Calculated properties

r2SCAN+rVV10 with HSE06 band edges run on orthorhombic palladium iodate (Pd(IO3)2) (Pbca), C_O defect, 8c site (0.12, 0.68, 0.61), in equilibrium with the host's decomposition products (remark: further charges may be stable) finished: formation energy with the Fermi level at midgap = 6.10 eV
r2SCAN+U run on triclinic SrMgFe(PO4)2 (P-1) finished: enthalpy of formation = -2.78 eV atom⁻¹
PBEsol, with HSE06's band energies run on cubic ordered Cd0.25Zn0.75Se (P-43m) finished: percentage of n-type resistivity due to acoustic-phonon scattering, rounded to the nearest 5% = 0.00 %, electron momentum scattering time = 61 fs, μe (best axis, full e–ph matrix elements) = 790 cm² V⁻¹ s⁻¹, magnitude of the Seebeck coefficient at an electron concentration of 10¹⁸ cm⁻³ in that model = 210 uV/K, HSE06 electron DOS effective mass = 0.13 m_e, acoustic-phonon contribution to the hole resistivity, to the nearest 5% = 5 %
PBEsol run on monoclinic CuAg2Al3O6 (C2/m) finished: volume = 10.6 A^3/atom
r2SCAN run on trigonal CaLaZn2Ga2 (P-3m1) finished: bare plasma frequency ωpl = 3.94 eV, square root of the mean-square Fermi velocity = 5.55 ×10⁵ m/s, ρ0 × λ = 18.5 ×10⁻¹⁶ Ω m², minimum plasma frequency = 3.52 eV, maximum plasma frequency = 4.67 eV, ρ0λ along the best axis = 13.7 ×10⁻¹⁶ Ω m²
r2SCAN run on orthorhombic V2Co3Ga (Cmmm) finished: normalized volume derivative of the magnetic moment, (V/M)(dM/dV) = 1.07, inverse volume compressibility = 196 GPa
DD-RSH-CAM, as a correction to r2SCAN+rVV10 run on tetragonal digallium pentatelluride (Ga2Te5) (I4/m), (1 1 0)-oriented surface (remark: about 0.6 eV more on a face of like energy) finished: surface EA (DD-RSH-CAM) = 3.78 eV, surface ionisation potential of the most stable crystal face calculated with DD-RSH-CAM = 5.32 eV
r2SCAN run on Sr2Rh5As4 (Fmmm) finished: enthalpy of formation = -0.76 eV atom⁻¹
HSE06+BSE run on rhombohedral Mg5ZnO6 (R32) finished: refractive index at 589 nm including excitonic effects = 1.839
r2SCAN+rVV10 run on monoclinic PdPtBi4 (P21/c) finished: C11 = 140 GPa, C12 = 64.1 GPa, C13 = 64.8 GPa, C22 = 141 GPa, C23 = 65.4 GPa, C33 = 141 GPa
r2SCAN run on TiPtCuAl (F-43m) finished: enthalpy of formation = -0.78 eV atom⁻¹
r2SCAN run on Rb2HgF4 (I4/mmm) finished: C11 = 63.9 GPa, C12 = 15.9 GPa, C13 = 29.3 GPa, C33 = 70.9 GPa, C44 = 9.3 GPa, C66 = 6.1 GPa
r2SCAN run on MgFeIr4Ga2 (P4/mmm) finished: CIELAB lightness L* = 77, a* coordinate in CIELAB color space = -1, colour coordinate b* = -1, C* value in CIELAB color space = 1
r2SCAN+rVV10 run on triclinic TlCu2PdCl8 (P-1) finished: electron effective mass = 12.00 m_e
HSE06 run on α-quartz silica, (Al_Si + Cu_i) complex (remark: the host may rearrange around Al_Si–Cu_i(-2)) finished: metastable (−/2−) thermodynamic transition level above the valence band edge = 6.27 eV, metastable (−/2−) thermodynamic transition level below the conduction band edge = 1.51 eV
r2SCAN run on ZnAs (Pbca) finished: shear modulus = 44.4 GPa, modulus of elasticity = 111 GPa, Poisson's ratio ν = 0.25, calculated density = 6.00 g/cm^3, inverse volume compressibility = 72.5 GPa, elastic anisotropy (universal index) = 0.24
r2SCAN run on tetragonal Sr2MgRh2 (P4/mbm) finished: width of the energy range where the principal components of Re ε differ in sign = 0.00 eV, mean imaginary dielectric constant ε₂ due to interband transitions at wavelengths of 800 to 2500 nm = 23
r2SCAN run on monoclinic NiPd6Se4 (P21) (remark: the magnetic order is undecided) finished: site magnetic moment (max.) = 0.63 μ_B, μ0M = 0.00 T, Fermi-level spin polarization magnitude = 0.00 %, FM stabilisation energy against the most favourable competing order = -1 meV per magnetic atom
r2SCAN+SOC run on triclinic Ba2YGaS5 (P-1), holes finished: Seebeck coefficient at 600 K and a carrier concentration of 1e+18 cm⁻³ = 627 uV/K, Seebeck coefficient at 600 K and a carrier concentration of 1e+19 cm⁻³ = 430 uV/K, Seebeck coefficient at 600 K and a carrier concentration of 1e+20 cm⁻³ = 240 uV/K, Seebeck coefficient at 600 K and a carrier concentration of 1e+21 cm⁻³ = 93 uV/K
HSE06 run on orthorhombic SrCuO2 (Cmcm), Cu 2p3/2 finished: core-level binding energy referenced to the VBM = 929.87 eV
PBEsol run on tetragonal Cu4O3 (I41/amd), S_Cu defect (2-fold site), 1-in-16 replacement (remark: doubtful: it relaxed to a cell whose proportions differ from the given one's by over 8%) finished: average DOS within approximately ±0.4 eV of the Fermi level = 0.505 states/eV per atom, spin polarization around the Fermi energy = 1.32 %, M_tot per cell = 1.191 μ_B, largest local magnetic moment (spin contribution) = 0.310 μ_B
r2SCAN run on LuNiZnSi2 (I-4m2), (110) surface, no spin finished: surface energy = 1.62 J/m^2
r2SCAN run on tetragonal LuOs2Si2 (I4/mmm) finished: product of resistivity and electron mean free path along the least favourable axis = 13.4 ×10⁻¹⁶ Ω m²
HSE06 run on Ga4PAsSb2 (Amm2) finished: enthalpy of formation = -0.31 eV atom⁻¹